We ran DFT (r2SCAN) on SrRuF6 in P-1, no. 2 and found that its shear modulus is 25.7 GPa, its Young's modulus is 66.0 GPa, its Poisson ratio is 0.29, its density is 4.89 g/cm³, its hydrostatic bulk modulus is 50.8 GPa and its universal anisotropy index is 0.46. When holes in ilmenite-type ZnSiO3 in R-3 is calculated with r2SCAN+SOC, the Seebeck coefficient at 600 K (doping 1e+18 per cm³) is 886 μV/K, the Seebeck coefficient at 600 K (doping 1e+19 per cm³) is 687 μV/K, the Seebeck coefficient at 600 K (doping 1e+20 per cm³) is 489 μV/K and the Seebeck coefficient at 600 K (doping 1e+21 per cm³) is 292 μV/K. We ran r2SCAN+rVV10 and r2SCAN on Bi2Te2S in R3m, no. 160 and found that its largest longitudinal e is 1.01 C/m², its largest longitudinal d is 34.1 pC/N, its largest shear d is 64.1 pC/N, its size of hydrostatic d is 19.7 pC/N, its largest longitudinal g is 120 mV m/N and its largest thickness coupling k2 is 8.1 %. We ran DFT (r2SCAN) on YbMgGe in Pnma and found that its elastic constant (C44) is 43.8 GPa, its elastic constant (C55) is 42.4 GPa and its elastic constant (C66) is 54.2 GPa. We ran DFT (r2SCAN) on ScIrPtZn in Pmmm, no. 47 and found that its nearest neighbours (Pt–Zn) is 2.71 Å and its nearest neighbours (Sc–Ir) is 2.71 Å. We ran r2SCAN+rVV10 on FeVSe2 in P-4m2, no. 115 and found that its field gradient Vzz (Fe) is -1.30 ×10²¹ V/m², its field gradient's asymmetry (Fe) is 0.00, its field gradient Vzz (V) is -0.85 ×10²¹ V/m², its field gradient's asymmetry (V) is 0.00, its quadrupole coupling size (V) is 1.07 MHz and its highest NQR line (V) is 0.228 MHz. When CuAl2CrTi2S8 in Cm, no. 8 is calculated with DFT (r2SCAN), the rms displacement at 298 K (Cu, a) is 0.094 Å, the rms displacement at 298 K (Cu, b) is 0.097 Å, the rms displacement at 298 K (Cu, c) is 0.095 Å, the rms displacement at 298 K (Al, a) is 0.086 Å, the rms displacement at 298 K (Al, b) is 0.087 Å and the rms displacement at 298 K (Al, c) is 0.083 Å. When Zn3InAlO6 in R3m, no. 160 is calculated with Boltzmann equation in r2SCAN, the share of the lattice thermal conductivity that is tunnelling between modes at 300 K by the Boltzmann equation in r2SCAN is 0.89 %, the ratio of the best direction's lattice thermal conductivity to the worst's at 300 K by the Boltzmann equation in r2SCAN is 2.04, the lattice thermal conductivity in its worst direction at 300 K by the Boltzmann equation in r2SCAN is 15.01 W/(m K), the mean width of the phonons, as a share of their frequency, at 300 K by the Boltzmann equation in r2SCAN is 1.02 % and the mean lattice thermal conductivity in r2SCAN at 300 K is 25.4 W/(m K). We ran hybrid DFT (HSE06) on CuGaGeS4 in I-4 and found that its electronic permittivity is 6.20, its refractive index is 2.49, its birefringence is 0.013, its reflectance below the gap is 0.182 and its electronic polarisability is 21.4 Å³ per formula unit. We ran r2SCAN+U on CaMnO2 in R-3m, no. 166 and found that its mean electron mass is 0.38 m_e. We ran DFT (r2SCAN) on Ba3PdTe2O9 in P-3m1, no. 164 and found that its largest spin moment within a sphere is 0.96 μB. We ran r2SCAN+rVV10 on C16H16N2O3S in P-1, no. 2 and found that its mean electron mass is 20.00 m_e. We ran r2SCAN+U on MnReF6 in R-3, no. 148 and found that its quadrupole coupling size (Re) is 83.7 MHz, its highest NQR line (Re) is 25.1 MHz, its field gradient Vzz (F) is 12.4 ×10²¹ V/m² and its field gradient's asymmetry (F) is 0.18. When RbAc(HF2)2F2 in C2/c, no. 15 is calculated with r2SCAN+SOC, the valence spin splitting is 0.00 meV, the valence spin splitting coefficient α is 0.00 eV Å, the conduction spin splitting is 0.00 meV and the conduction spin splitting coefficient α is 0.00 eV Å. When CaSn5Te6 in C2/m is calculated with r2SCAN+rVV10, the field gradient Vzz (Ca) is -0.013 ×10²¹ V/m², the field gradient's asymmetry (Ca) is 0.47, the quadrupole coupling size (Ca) is 0.013 MHz and the highest NQR line (Ca) is 0.003 MHz. When a Co(Ni) center in wolframite-type NiMoO4 in P2/c, no. 13 (1 in 4) is calculated with DFT-PBEsol (remark: not the ground state), the net spin moment of the cell is 9 μB and the largest spin moment on one atom is 2.456 μB.